Calculated properties

## NiUO4 (Imma)
r2SCAN+U results
critical temperature for antiferromagnetic order: 14 K
mean-field ordering temperature: 19 K
Weiss constant θ: -4.7 K
spin wave (SW) bandwidth WSW: 6.5 meV
speed of the fastest magnons: 2.5 km/s
lowest magnon velocity: 1.3 km/s